First-principles data

SevenNet-0 (machine-learned potential) gives Ca2SrTi3O9 [Amm2] a cell volume of 361.1 Å³ and a number of atoms in the cell of 30. EAM (force field) predicts that Pd5Al3 [Cmmm, #65] (remark: doubtful: it relaxed to a cell whose proportions differ from the given one's by over 8%) has a cell volume (16 atoms) of 246.6 Å³. mBEEF gives SrMgSn [Pnma, #62] a cell volume of 354.9 Å³ and a number of formula units Z of 4. PBEsol predicts that Zr2TiPd2Ni2As4 [Pm, #6] has a cell volume (Z = 1) of 178.5 Å³ and a volume per atom of 16.23 Å³. r2SCAN+U predicts that GdFeO3-type YTiO3 has a cell volume (Z = 4) of 232.4 Å³ and a volume per atom of 11.62 Å³. MS0 gives B2 caesium iodide a cell volume (2 atoms) of 100.5 Å³ and a volume per atom of 50.25 Å³. PET-OMAD-S (machine-learned potential) predicts that YGa2AlN4 [P3m1] has a cell volume (8 atoms) of 101.2 Å³ and a volume per atom of 12.65 Å³. PBEsol gives cobalt monogermanide [F-43m, #216] a cell volume (Z = 4) of 139.7 Å³.